We ran r²SCAN on Ge3 La2 Ni4 P1 (P4mm, No. 99) and found that its volume of the conventional unit cell (Z = 1) is 168.5 Å³ and its volume per atom is 16.85 Å³. We ran PBEsol+D3 on barium mercury phosphide (Ba2HgP2) (I4/mmm, No. 139) and found that its volume of the conventional unit cell (Z = 2) is 335.2 Å³. When calcium magnesium iridium germanide (Ca3MgIr4Ge12) (Pm-3n, No. 223) is calculated with r²SCAN, the volume of the conventional unit cell (40 atoms) is 734.8 Å³. When indium gold antimonide (InAuSb2) (P-4m2, No. 115) is calculated with LDA, the volume of the conventional unit cell is 124.1 Å³ and the number of formula units Z is 1. We ran PBE on intermetallic HoAl (Pbcm, No. 57) and found that its volume of the conventional unit cell is 370.9 Å³ and its number of formula units Z is 8. We ran PBEsol on CaNiC2 (Amm2) and found that its volume of the conventional unit cell (8 atoms) is 97.41 Å³. When ruthenium palladium nickel germanide (RuPd2NiGe2) (P-4m2, No. 115) is calculated with MACE-MPA-0 (machine-learned potential), the volume of the conventional unit cell is 88.59 Å³ and the number of formula units Z is 1. We ran LDA on H3 Mg3 N1 (Pm-3m, No. 221) and found that its volume of the conventional unit cell (Z = 1) is 73.11 Å³ and its volume per atom is 10.44 Å³. We ran r2SCAN+rVV10 on Ba1 O23 Se11 (Pm, No. 6) and found that its volume of the conventional unit cell is 511.7 Å³ and its number of formula units Z is 1. When MoRu4Al3 (Fmmm) is calculated with PET-MAD-S 1.6 (machine-learned potential), the volume of the conventional unit cell is 437.6 Å³ and the number of atoms in the cell is 32. When barium lanthanum ruthenium oxide (BaLaRuO4) (I4mm, No. 107) is calculated with r²SCAN, the volume of the conventional unit cell is 203.8 Å³ and the number of atoms in the cell is 14. We ran r²SCAN on Ga2 Mg1 N4 Si1 (I-42m, No. 121) and found that its volume of the conventional unit cell is 175.2 Å³ and its number of formula units Z is 2. When intermetallic V5CoPb2 (P-4m2, No. 115) is calculated with MACE-MPA-0 (machine-learned potential), the volume of the conventional unit cell is 122.2 Å³, the number of formula units Z is 1 and the volume per atom is 15.27 Å³. We ran r2SCAN+rVV10 on Bi-IV (Cmce) and found that its volume of the conventional unit cell is 507.0 Å³ and its number of atoms in the cell is 16. When intermetallic HgHf2Ti (P4/mmm, No. 123) is calculated with PBEsol, the volume of the conventional unit cell is 78.74 Å³ and the number of formula units Z is 1. When VAu2 (Immm) is calculated with r²SCAN, the volume of the conventional unit cell is 100.1 Å³ and the number of atoms in the cell is 6. When magnesium copper telluride (MgCu2Te3) (P3m1, No. 156) is calculated with PET-OMAD-S (machine-learned potential), the volume of the conventional unit cell (Z = 2) is 325.5 Å³. When Li5Ta3S10 (C2/m) is calculated with r²SCAN, the volume of the conventional unit cell is 683.6 Å³ and the number of formula units Z is 2. When VIr3 (Pm-3m) is calculated with MS-B86bl, the volume of the conventional unit cell (Z = 1) is 54.57 Å³. We ran r²SCAN on Mg2Ti2N (P-3m1) and found that its volume of the conventional unit cell (Z = 1) is 79.80 Å³. We ran r2SCAN+D3(BJ) on zinc-blende InP (F-43m) and found that its volume of the conventional unit cell (8 atoms) is 203.0 Å³. We ran HSE06+D3 on Cu1 I3 Si2 (P-3m1, No. 164) and found that its volume of the conventional unit cell (12 atoms) is 339.8 Å³. We ran LDA on intermetallic TiAg2 (P6/mmm, No. 191) and found that its volume of the conventional unit cell is 47.80 Å³ and its number of atoms in the cell is 3. We ran revPBE+D3 on zirconium tin sulfide (ZrSnS3) (Pnma, No. 62) and found that its volume of the conventional unit cell is 446.6 Å³ and its number of atoms in the cell is 20.